Simulation summary

IrSc0.267Al0.733 in Pm-3m, #221, random-alloy phase / DFT (r2SCAN) / energy of mixing 7.6 meV atom⁻¹ / enthalpic interaction parameter 0.078 eV per shared site / density 13.09 g/cm3 / relative volume of mixing ΔV_mix/V_Vegard 0.0 %
ZnSi0.375Ge0.625P2 in I-42d, #122, random-alloy phase / DFT (r2SCAN) / energy of mixing 1.2 meV atom⁻¹ / enthalpic interaction parameter 0.020 eV per shared site / density 3.90 g/cm3 / relative volume of mixing ΔV_mix/V_Vegard 0.0 %